Within HSE06+D3, CdFO₂Sb in P2₁/m, no. 11 is found to have a distance from oxygen to the closest atom in its first coordination shell of 1.960 Å and a longest center-to-vertex distance in the O coordination polyhedron of 2.127 Å.